r2SCAN run on Ta4CuGe (I422) finished: absorption of a small sphere in water (400 to 700 nm) = 12 μm²/μm³, absorption of a small sphere in water (700 to 1350 nm) = 4.8 μm²/μm³
r2SCAN run on RhPdGa2 (P4/mmm) finished: absorption of a small sphere in water (400 to 700 nm) = 18 μm²/μm³, absorption of a small sphere in water (700 to 1350 nm) = 7.0 μm²/μm³
r2SCAN run on Sr4RhAg3 (Pmm2) finished: absorption of a small sphere in water (400 to 700 nm) = 30 μm²/μm³, absorption of a small sphere in water (700 to 1350 nm) = 8.0 μm²/μm³
r2SCAN run on Y2MgZn4Ga3 (P-4m2) finished: absorption of a small sphere in water (400 to 700 nm) = 13 μm²/μm³, absorption of a small sphere in water (700 to 1350 nm) = 5.8 μm²/μm³
r2SCAN run on Mg4Rh2SnGe (P-6m2) finished: absorption of a small sphere in water (400 to 700 nm) = 21 μm²/μm³, absorption of a small sphere in water (700 to 1350 nm) = 4.8 μm²/μm³
r2SCAN run on CeAu2In (Fm-3m) finished: absorption of a small sphere in water (400 to 700 nm) = 25 μm²/μm³, absorption of a small sphere in water (700 to 1350 nm) = 4.0 μm²/μm³
r2SCAN run on SrIr4In6 (I-42m) finished: absorption of a small sphere in water (400 to 700 nm) = 18 μm²/μm³, absorption of a small sphere in water (700 to 1350 nm) = 7.4 μm²/μm³
r2SCAN+rVV10 run on AuSnBi2 (P4/nmm) finished: absorption of a small sphere in water (400 to 700 nm) = 11 μm²/μm³, absorption of a small sphere in water (700 to 1350 nm) = 3.1 μm²/μm³
r2SCAN+rVV10 run on Cs2RbTl2Br7 (I4/mmm) finished: absorption of a small sphere in water (400 to 700 nm) = 7.3 μm²/μm³, absorption of a small sphere in water (700 to 1350 nm) = 16 μm²/μm³
r2SCAN run on LiBaPt2Sn2 (P-3m1) finished: absorption of a small sphere in water (400 to 700 nm) = 27 μm²/μm³, absorption of a small sphere in water (700 to 1350 nm) = 5.1 μm²/μm³
r2SCAN run on CeMnNi4 (F-43m) finished: absorption of a small sphere in water (400 to 700 nm) = 13 μm²/μm³, absorption of a small sphere in water (700 to 1350 nm) = 3.3 μm²/μm³
r2SCAN run on Ni3Au2Ga8 (Cmmm) finished: absorption of a small sphere in water (400 to 700 nm) = 15 μm²/μm³, absorption of a small sphere in water (700 to 1350 nm) = 4.4 μm²/μm³
r2SCAN run on Sr2Au4Zn3Al (P-4m2) finished: absorption of a small sphere in water (400 to 700 nm) = 20 μm²/μm³, absorption of a small sphere in water (700 to 1350 nm) = 4.1 μm²/μm³
r2SCAN run on Ba2Au3Sb (Fmmm) finished: absorption of a small sphere in water (400 to 700 nm) = 22 μm²/μm³, absorption of a small sphere in water (700 to 1350 nm) = 5.1 μm²/μm³
r2SCAN run on La2IrSi2 (C2/m) finished: absorption of a small sphere in water (400 to 700 nm) = 16 μm²/μm³, absorption of a small sphere in water (700 to 1350 nm) = 6.2 μm²/μm³
r2SCAN run on TaNiRuIr (Pmmm) finished: absorption of a small sphere in water (400 to 700 nm) = 6.8 μm²/μm³, absorption of a small sphere in water (700 to 1350 nm) = 3.4 μm²/μm³